Compound & Space group & Functional & Remark & Result \\
\hline
MgZrZn intermetallic & #129 & r2SCAN & - & unit-cell volume 117.0 Å³; number of formula units Z 2 \\
Sc2InGa2N5 (scandium indium gallium nitride) & #2 & PBEsol & - & cell volume (20 atoms) 217.2 Å³ \\
Sr3VO4 (strontium vanadium oxide) & #221 & vdW-DF-C09 & - & volume of the unit cell (8 atoms) 121.5 Å³ \\
MgCd3O4 & Cmmm & PET-OMat-S (machine-learned potential) & - & conventional cell volume 204.0 Å³; number of formula units Z 2 \\
HfTi2N (hafnium titanium nitride) & #12 & r2SCAN & - & volume of the conventional unit cell (Z = 4) 241.1 Å³; volume per atom 15.07 Å³ \\
TlInB2O6 & #148 & HSE06 & - & cell volume (hexagonal axes, Z = 3) 328.5 Å³; volume per atom 10.95 Å³ \\
Tl3SbS3 & #160 & PBEsol & - & unit cell volume (hexagonal axes, 21 atoms) 559.9 Å³ \\
Ni3Ag intermetallic & #12 & HSE06 & doubtful: the cell isn't fully relaxed & unit cell volume 104.1 Å³; number of formula units Z 2 \\
Li8TcO6 (lithium technetium oxide) & #148 & r2SCANh & - & cell volume V (hexagonal axes) 374.0 Å³; number of formula units Z 3 \\
Ca2Rh4ZnSb3 (calcium rhodium zinc antimonide) & #115 & r2SCAN & - & cell volume 202.2 Å³; number of formula units Z 1; volume per atom 20.22 Å³ \\
UHBr2 & P63/mmc & r2SCAN+rVV10 & - & cell volume V (Z = 2) 191.6 Å³; volume per atom 23.95 Å³ \\
Mn4GaC (manganese gallium carbide) & #97 & LDA & not the ground state; doubtful & conventional cell volume (Z = 2) 118.0 Å³ \\
Fe2LaSrHO5 & #123 & r2SCAN+U & - & unit cell volume 117.6 Å³; number of atoms in the cell 10 \\
Rb2AlF5 (rubidium aluminum fluoride) & #123 & r2SCAN & - & unit-cell volume 144.2 Å³; number of atoms in the cell 8 \\
HgZn2Se3 (mercury zinc selenide) & #44 & RPBE & - & volume of the conventional unit cell 329.8 Å³; number of formula units Z 2 \\
Co3Ga2Sb (cobalt gallium antimonide) & #129 & r2SCAN & - & conventional cell volume (12 atoms) 182.3 Å³ \\
CaInCrF6 (calcium indium chromium fluoride) & #149 & HSE06 & - & volume of the unit cell 163.6 Å³; number of formula units Z 1; volume per atom 18.18 Å³ \\
cubic Laves phase Al2Sc & - & r2SCAN & - & volume of the unit cell (Z = 8) 431.5 Å³; volume per atom 17.98 Å³ \\
Ca3Si2C2 & #65 & HSE06 & - & unit-cell volume (14 atoms) 288.8 Å³ \\
Pt3PdBi8 & R-3 & PET-OMat-S (machine-learned potential) & - & volume of the conventional unit cell (hexagonal axes, Z = 3) 957.6 Å³ \\
SrO (strontium oxide) & #164 & r2SCAN & - & cell volume V (20 atoms) 342.8 Å³ \\
Mg8CuAu2 intermetallic & #71 & r2SCAN & - & unit-cell volume 420.4 Å³; number of atoms in the cell 22 \\
GaY2Ag intermetallic & #225 & r2SCAN & - & unit cell volume (16 atoms) 374.8 Å³ \\
AlBO3 & #15 & r2SCAN & - & unit cell volume 299.6 Å³; number of atoms in the cell 40; volume per atom 7.490 Å³ \\